Simulation summary

| formula | symmetry | case | theory | remark | result | observed |
|---|---|---|---|---|---|---|
| Cu3FeF7 | Cmmm, orthorhombic | - | PET-OMat-S (machine-learned potential) | - | lowest optical-branch frequency at the BZ center (negative for an imaginary mode) -98.90 cm^-1 | - |
| CdCsAsSe3 | P2_1/c, monoclinic | Cd on the Cs site | r2SCAN+rVV10 with HSE06 band edges | - | (0/+1) defect level above the top of the valence band 1.59 eV; (0/+1) defect level below the bottom of the conduction band 1.24 eV; (-1/0) defect level above the top of the valence band 1.67 eV; (-1/0) defect level below the bottom of the conduction band 1.16 eV | - |
| Ta2Ca2O7 | C2/m, monoclinic | substitutional F impurity at the O site, site 8j at 0.23 0.16 0.21, in the growth that favours it most | r2SCAN with HSE06 band edges | - | defect formation energy ΔHD,q (q = +1, EF = EV) -3.25 eV; defect formation energy ΔHD,q (q = 0, EF = EV) 1.74 eV; defect formation energy ΔHD,q (q = -1, EF = EV) 7.17 eV | - |
| Zn2Mg4Sc5 | Pbam, orthorhombic | - | DFT (r2SCAN) | - | resistivity–mean free path product along the worst axis 39.3 ×10⁻¹⁶ Ω m²; transport spin polarization -6 % | - |
| In2Au2La | I4/mmm, tetragonal | - | PET-OMat-S (machine-learned potential) | - | lowest optical-branch frequency at the BZ center (negative for an imaginary mode) 32.65 cm^-1 | - |
| YScCS | P-3m1 | - | DFT-PBEsol | without LO-TO splitting | highest Γ-point phonon frequency 566 cm^-1 | - |
| ThAsS | P4/nmm, tetragonal | neutral C in an interstitial position, 24-atom cell | DFT (r2SCAN) | - | D(E) averaged from about 0.4 eV below to about 0.4 eV above EF 0.262 states/eV per atom | - |
| PdNi5 | Pmmn, orthorhombic | - | r2SCAN with spin–orbit coupling | - | spin magnetization μ₀M 0.71 T | - |
| AmLiSiO4 | P2_1/c, monoclinic | - | DFT (r2SCAN) | - | zz component of the Li electric-field-gradient tensor in its principal axis system -0.184 ×10²¹ V/m²; asymmetry parameter of the electric field gradient at Li 0.27; absolute value of the nuclear quadrupole coupling constant of lithium 0.178 MHz; highest ν_NQR(Li) 0.090 MHz; zz component of the Si electric-field-gradient tensor in its principal axis system 2.01 ×10²¹ V/m²; asymmetry parameter of the electric field gradient at Si 0.38 | - |
| YTb3Na4Se8 | R-3m, rhombohedral | - | r2SCAN+rVV10 shifted to the HSE06 gap | 4f levels left out | calculated excess of the optical onset over the energy gap 0.91 eV; photon energy hν at the 10 per micron onset of direct absorption 3.59 eV; direct-transition absorption coefficient α(589 nm) 0.00 per μm; theoretical maximum power conversion efficiency of a 0.5 μm thick solar cell from direct absorption 1.0 % | - |
| Cu4RuY5 | P4/mmm, tetragonal | - | DFT (r2SCAN) | - | ε1 at 633 nm -3.0; imaginary part of the dielectric function at 633 nm 12 | - |
| OsLu3 | Pnma, orthorhombic | - | DFT (r2SCAN) | - | heat of formation -0.32 eV atom⁻¹ | - |
| C4H6N4 | C2/c, monoclinic | - | r2SCAN+rVV10 | - | B/G 3.38; speed of longitudinal sound waves 3.89 km/s; shear sound velocity 1.79 km/s; Debye-averaged speed of sound 2.02 km/s; T_Debye 296 K; κph,min 1.0 W/mK | - |
| La6GeSb2Te3 | C2/m, monoclinic | 121Sb Mössbauer spectroscopy | r2SCAN+rVV10 | - | isomer shift at Sb nuclei (InSb standard) 1.18 mm/s; Sb quadrupole coupling constant -0.78 mm/s; zz component of the Sb electric-field-gradient tensor in its principal axis system 1.77 ×10²¹ V/m²; asymmetry parameter of the electric field gradient at Sb 0.17 | - |
| YPt2Ga | P63/mmc | (10-10) surface, 11.3 Å film | DFT-PBEsol | - | D(E) averaged from about 0.2 eV below to about 0.2 eV above EF 0.482 states/eV per atom | - |
| CdTe/Cd0.3125Mg0.6875Te on CdTe(001) | - | - | HSE06 with spin–orbit coupling | - | conduction band offset of Cd0.3125Mg0.6875Te with respect to CdTe 0.618 eV; valence band offset of CdTe with respect to Cd0.3125Mg0.6875Te 0.429 eV; calculated Eg(CdTe) 1.266 eV; calculated Eg(Cd0.3125Mg0.6875Te) 2.313 eV | - |
| PtFe | Pmma, orthorhombic | - | DFT (r2SCAN) | metallic, and in good metals electrons carry most of the heat | B/G 2.94; speed of longitudinal sound waves 4.55 km/s; shear sound velocity 2.20 km/s; Debye-averaged speed of sound 2.48 km/s; T_Debye 306 K; κph,min 0.86 W/mK | PtFe (L1_0, P4/mmm): Debye temperature 340 K (correlated Debye model) |
| MoNbCN | P-6m2, hexagonal | - | LAK | - | cell volume per atom 11.1 Å^3/atom | - |
| 4H-SiC | - | O in an interstitial position paired with a substitutional S impurity at the C site | hybrid DFT (HSE06) | S_C–O_i(+2) is lower with its parts further apart | binding energy Eb for S_C^{+2} + O_i^{0} -> (S_C–O_i)^{+2} (energy cost of separating the pair) -0.08 eV | - |
| Zn2K4GeSi | Amm2, orthorhombic | - | DFT (r2SCAN) | - | electron occupation of the 3p subshell per potassium atom 6.0; mean energy of the filled potassium 3p states measured from the valence band edge -15.35 eV; electron occupation of the 3d subshell per zinc atom 10; mean energy of the filled zinc 3d states measured from the valence band edge -7.16 eV; electron occupation of the 4s subshell per germanium atom 1.7; mean energy of the filled germanium 4s states measured from the valence band edge -7.65 eV | - |
| ZnPtZr | Cmcm, orthorhombic | - | DFT (r2SCAN) | - | zz component of the Zr electric-field-gradient tensor in its principal axis system 2.75 ×10²¹ V/m²; asymmetry parameter of the electric field gradient at Zr 0.21; absolute value of the nuclear quadrupole coupling constant of zirconium 11.7 MHz; highest ν_NQR(Zr) 3.48 MHz; zz component of the Zn electric-field-gradient tensor in its principal axis system 6.83 ×10²¹ V/m²; asymmetry parameter of the electric field gradient at Zn 0.30 | - |
| NaBiSeS | R3m | - | hybrid DFT (HSE06) | - | calculated bandgap 1.93 eV | - |
| Cu(110) (Fm-3m) on top of SrS(100) (Fm-3m), fit 2 | - | - | r2SCAN+rVV10 with HSE06 band edges | this method failed a lab check: a barrier's change between two metals on one substrate | electron Schottky barrier 0.779 eV; hole Schottky barrier 2.64 eV | - |
| Dy2CdGe2 | P4/mbm | - | hybrid DFT (HSE06) | 4f levels left out | calculated bandgap 0.00 eV | - |
| BaKPO4 | Pnma, orthorhombic | conduction-band electrons | r2SCAN with spin–orbit coupling | - | max. power factor/τ (T = 300 K) 2.9 ×10¹⁰ W/(m K² s); max. power factor/τ (T = 600 K) 8.0 ×10¹⁰ W/(m K² s); max. power factor/τ (T = 900 K) 14 ×10¹⁰ W/(m K² s) | - |
| MgHg3STe3 | R3m, rhombohedral | - | DFT-PBEsol | - | c44 10.38 GPa; Poisson's ratio (Voigt–Reuss–Hill average) 0.368; polycrystalline longitudinal sound velocity 2.949 km/s; transverse sound velocity vt of the polycrystalline aggregate 1.347 km/s; elastic Debye temperature θD 142.4 K | - |
| AgPtPd2Ba6 | R3, rhombohedral | - | DFT (r2SCAN) | - | resistivity–mean free path product along the worst axis 45.1 ×10⁻¹⁶ Ω m² | - |
| Al2Sr3As4 | C2/c, monoclinic | - | r2SCAN with spin–orbit coupling | - | intrinsic Seebeck coefficient at 900 K with DOS scattering 646 μV K⁻¹ | - |
| SnCa2Br6 | R-3m, rhombohedral | - | r2SCAN+rVV10 | - | mean Bader charge on calcium atoms 1.56 e; mean Bader charge on tin atoms 1.17 e; mean Bader charge on bromine atoms -0.72 e | - |
| CuNaF3 | P2_1/c, monoclinic | (111)-oriented surface, terminated by 2 F, with F beneath | DFT (r2SCAN) | - | surface energy γ 0.37 J/m^2 | - |
| AlCu4Ca2Ge3 | P-4m2, tetragonal | - | DFT (r2SCAN) | - | ε2 at 3 eV excluding the intraband (Drude) term 9.5; ε2 at 5 eV excluding the intraband (Drude) term 7.1 | - |
| Bi2La4O9 | P1, triclinic | substitutional Mg impurity at the La site, site 1a at 0 0 0, in the growth that favours it most | r2SCAN with HSE06 band edges | further charges may be stable | defect formation energy ΔHD,q (q = 0, EF = EV) 1.42 eV; defect formation energy ΔHD,q (q = -1, EF = EV) 2.53 eV | - |